First-principles data

With r²SCAN+rVV10 with HSE06 band edges, we obtain for a Li_Cd center in MgCdTe2 [P-4m2, tetragonal] (growth conditions most conducive to defect formation) (remark: further charges may be stable) a defect formation energy with EF halfway between the VBM and CBM of 0.22 eV.
With r²SCAN+rVV10 with HSE06 band edges, we obtain for a V_H center in SnHPO4 (tin(II) hydrogen phosphate) [P21/c, monoclinic] (reservoirs: phases into which the host would decompose) (remark: further charges may be stable) a defect formation energy with EF halfway between the VBM and CBM of 0.32 eV.
With r²SCAN+rVV10 with HSE06 band edges, we obtain for a F_Se center in AgCuCdGeSe4 [I-4, tetragonal] (growth conditions most conducive to defect formation) a defect formation energy with EF halfway between the VBM and CBM of 1.26 eV.
With r²SCAN with HSE06 band edges, we obtain for interstitial Be in wurtzite BeSe [P63mc] (in the growth that favours it most) a defect formation energy with EF halfway between the VBM and CBM of 4.04 eV.